Computed values

| crystal | space group | system | theory | result |
|---|---|---|---|---|
| Rb2PtS2 | Immm | temperature: 300, bands: hse06, carriers: holes, doping: 19 | strained cells' levels (r2SCAN, without spin-orbit coupling) | holes' deformation potential 1.5 eV |
| LiRhS2 | P-3m1 | temperature: 300, bands: hse06, carriers: holes, doping: 19 | strained cells' levels (r2SCAN, without spin-orbit coupling) | holes' deformation potential 0.7 eV |
| beta-TeO2 | Pbca | temperature: 300, bands: hse06, carriers: holes, doping: 19 | strained cells' levels (r2SCAN, without spin-orbit coupling) | holes' deformation potential 1.5 eV |
| CuBe2BS4 | I-4 | temperature: 300, bands: hse06, carriers: holes, doping: 19 | strained cells' levels (r2SCAN, without spin-orbit coupling) | holes' deformation potential 1.3 eV |
| ThOS | P4/nmm | temperature: 300, carriers: holes, doping: 19 | r²SCAN | holes' deformation potential 1.6 eV; electronic permittivity, as AMSET was given it 6.7; static permittivity, as AMSET was given it 24.8; polar phonon's effective energy 49 meV; longitudinal modulus, as AMSET was given it 235 GPa |
| Tl2TeO3 | P3 | temperature: 300, carriers: holes, doping: 19 | r²SCAN | holes' deformation potential 1.9 eV; electronic permittivity, as AMSET was given it 5.2 |
| spinel CdAl2O4 | - | temperature: 300, carriers: holes, doping: 19 | r²SCAN | holes' deformation potential 0.4 eV; electronic permittivity, as AMSET was given it 3.4; static permittivity, as AMSET was given it 9.2; polar phonon's effective energy 80 meV; longitudinal modulus, as AMSET was given it 291 GPa |
| KSbTe2 | R-3m | temperature: 600, carriers: holes, doping: 19 | r²SCAN | holes' deformation potential 2.2 eV; electronic permittivity, as AMSET was given it 11.8 |
| BiScBr6 | R3 | temperature: 300, bands: hse06, carriers: holes, doping: 19 | strained cells' levels (r2SCAN, without spin-orbit coupling) | holes' deformation potential 1.2 eV |
| Ba2ZnS3 | Pnma | temperature: 300, bands: hse06, carriers: holes, doping: 19 | strained cells' levels (r2SCAN, without spin-orbit coupling) | holes' deformation potential 1.4 eV |
| Na3Sc7S12 | C2/m | temperature: 300, bands: hse06, carriers: holes, doping: 19 | strained cells' levels (r2SCAN, without spin-orbit coupling) | holes' deformation potential 2.4 eV |
| MgZnO2 | Pmc21 | temperature: 300, bands: hse06, carriers: holes, doping: 19 | strained cells' levels (r2SCAN, without spin-orbit coupling) | holes' deformation potential 1.2 eV |